- magnesium hafnium nitride Mg$_2$HfN$_2$ (space group P$\bar{3}$m1, No. 164): r²SCAN+rVV10 total magnetic moment 0.00 μB/formula unit
- CuSc$_2$O$_3$(TeO$_3$) (space group Pbca, No. 61): r²SCAN+rVV10 magnetic moment 0.00 μB per formula unit